Calculated properties

Calculations on ordered W0.75Mo0.25C (space group Imm2, no. 44) with GGA-PBEsol yield a unit-cell volume (16 atoms) of 164.0 Å³.
With LAK, we obtain for Sb2O5 (space group C2/c, no. 15) a unit cell volume of 330.4 Å³ and a number of atoms in the cell of 28.
With HSE06 hybrid DFT, we obtain for Na2ZnSiSe4 (space group I-42m, no. 121) a unit-cell volume (Z = 2) of 420.9 Å³.
With r2SCAN meta-GGA, we obtain for TiB3O6 (space group P63cm, no. 185) a unit-cell volume (Z = 6) of 710.4 Å³.
With r²SCAN+rVV10, we obtain for Cs2BiHgBr6 (space group Fm-3m) a volume of the conventional unit cell of 1509 Å³, a number of formula units Z of 4 and a volume per atom of 37.73 Å³.
Calculations on CsCl-type HfRu with GGA-PBEsol yield a conventional cell volume of 32.85 Å³ and a number of atoms in the cell of 2.
With r2SCAN meta-GGA, we obtain for CsKO2 (space group P63/mmc) a unit cell volume of 174.4 Å³ and a number of atoms in the cell of 8.
With SevenNet-0 (machine-learned potential), we obtain for Zr3TaAu8 (space group Immm, no. 71) a unit-cell volume of 451.9 Å³ and a number of atoms in the cell of 24.
With HSE06 hybrid DFT, we obtain for LiCuInAlSe4 (space group I-4, no. 82) a unit-cell volume (16 atoms) of 382.6 Å³.
With HSE06+D3, we obtain for CdBeTe2 (space group I-42d, no. 122) a unit cell volume of 425.0 Å³ and a number of formula units Z of 4.
With r²SCAN+D3(BJ), we obtain for Sn4GeS4Se6 (space group P3m1, no. 156) a volume of the unit cell of 363.9 Å³ and a number of formula units Z of 1.
With r2SCAN meta-GGA, we obtain for Hf4Rh5Ir (space group C2/m, no. 12) a unit cell volume of 327.6 Å³ and a number of formula units Z of 2.